Simulation summary

Ba₂ZrTaS₆ (#14) | r2SCAN with spin–orbit coupling (remark: The undoped crystal's own electrons and holes change the coefficient by 10 μV/K or more up to 10²¹ per cm³ at 300 K, up to 10²¹ at 600 K and up to 10²¹ at 900 K, and the second set's often at heavier doping and lower temperature too. Those values, of which some even have their sign reversed, hang on the overlap, and on giving electrons and holes the same relaxation time. r2SCAN can close a real gap. HSE06 gives these bands no gap) | undoped Seebeck coefficient at 300 K: -10 μV K⁻¹ | undoped Seebeck coefficient at 600 K: -20 μV K⁻¹ | undoped Seebeck coefficient at 900 K: -29 μV K⁻¹
Sc3Rh2IrSn3 (P-62m) | DFT (r2SCAN) | reflectance at 450 nm: 45 % | reflectance at 550 nm: 50 % | reflectance at 633 nm: 52 % | reflectance at 650 nm: 50 %
SrPt₂Ga₂ (#139) | DFT (r2SCAN) | plasma energy: 5.99 eV | √⟨v_F²⟩: 7.68 ×10⁵ m/s | resistivity–mean free path product (ρλ): 11.0 ×10⁻¹⁶ Ω m² | minimum unscreened plasma frequency: 4.58 eV | ωp,max: 6.59 eV | resistivity scaling figure of merit ρλ for the best axis: 8.97 ×10⁻¹⁶ Ω m²
CsGeSbTe₃ (#11) | r2SCAN+rVV10 shifted to the HSE06 gap | n(0): 3.56 | ε∞: 12.7 | index of refraction n for 589 nm light: 3.77 | birefringence in the long-wavelength limit: 0.895 | Δn(589 nm): 0.658 | absorption threshold for vertical transitions at α = 1 μm⁻¹: 1.33 eV